Calculated properties

formula & space group & method & result \\
\hline
sodium lanthanum iodide (NaLaI4) & P2/m, monoclinic & r2SCAN+rVV10 shifted to the HSE06 gap & principal refractive index at 589 nm (34° from a) 2.05; real part of the refractive index for E ∥ b at 589 nm 2.09; index of refraction at 589 nm for light polarized 32° from the c-axis 2.13 \\
CoMgGeO4 & Imma, orthorhombic & r2SCAN+U & Neel temperature 13 K; mean-field transition temperature TMF 21 K; paramagnetic Curie temperature θp -38 K; bandwidth of spin-wave excitations 4.7 meV; maximum spin wave speed c_max 2.4 km/s; slowest magnon speed 1.2 km/s \\